Computed values

1. ZrTaC2 (space group R-3m): DFT (PBEsol) unit cell volume (hexagonal axes, Z = 3) 140.9 Å³
2. ordered SnS0.125Se0.5Te0.375 (space group No. 6): r2SCAN+rVV10 unit-cell volume (16 atoms) 463.5 Å³, volume per atom 28.97 Å³
3. cubic spinel Zn2GeO4 (space group Fd-3m): DFT (r2SCAN) unit cell volume 577.7 Å³, number of atoms in the cell 56, volume per atom 10.32 Å³
4. Ba2SbF (space group No. 123): SevenNet-0 (machine-learned potential) unit cell volume 144.6 Å³, number of atoms in the cell 4
5. A15 Ta3Sn: vdW-DF3-opt1 volume of the conventional unit cell (Z = 2) 146.4 Å³
6. Y3NiCu2Al3 (space group P-62m): r2SCAN+rVV10 unit cell volume 167.2 Å³, number of atoms in the cell 9
7. EuO (space group Fm-3m): vdW-DF-cx unit cell volume 123.8 Å³, number of atoms in the cell 8
8. Y2SnS4 (space group No. 12): MACE-MPA-0 (machine-learned potential) conventional cell volume 377.8 Å³, number of atoms in the cell 14
9. Zn2CdPb (space group F-43m): revPBE cell volume V 366.1 Å³, number of formula units Z 4
10. ReCoSi2 (space group No. 4): DFT (PBEsol) volume of the conventional unit cell 98.42 Å³, number of atoms in the cell 8
11. HfAgZn2 (space group No. 71): DFT (PBEsol) cell volume V 128.0 Å³, number of formula units Z 2
12. KKrTeF7 (space group No. 63): DFT (r2SCAN) cell volume V (40 atoms) 816.0 Å³
13. AuGaS2 (space group No. 122): DFT-LDA volume of the unit cell 328.6 Å³, number of atoms in the cell 16, volume per atom 20.54 Å³
14. PdAl2 (space group Fm-3m): rSCAN unit cell volume (12 atoms) 205.7 Å³
15. BaCuGa (space group No. 129): DFT (PBEsol) (remark: doubtful) cell volume V 153.9 Å³, number of formula units Z 2
16. La8AgAuAl2 (space group No. 139): r2SCAN+SOC unit cell volume 720.4 Å³, number of atoms in the cell 24